First-principles data

TiAl3-type InPd$_3$, 5 GPa / HSE06 hybrid DFT / softest optical mode frequency at q = 0 (negative if unstable): 143.6 cm⁻¹
CsAtO3 in R3m / r2SCAN meta-GGA / energy above the convex hull: 0.0 meV atom⁻¹ / mass per unit volume: 6.66 g/cc / formation energy per atom including spin-orbit coupling: -0.870 eV atom⁻¹
Sn2TeS3 in C2/m, interstitial H, in the growth that favours it most / r2SCAN+rVV10 with HSE06 band edges / formation energy for E$_F$ in the middle of the band gap: 0.74 eV
TiP$_2$O$_6$F$_2$ in #164 / r2SCAN+rVV10 / area-normalized exfoliation energy: 17.8 meV/Å² / layer exfoliation energy (ΔE$_{exf}$): 38 meV atom⁻¹ / monolayer IP: 8.15 eV / single-layer electron affinity: 5.32 eV / out-of-plane distance between a layer's outermost nuclei: 6.13 Å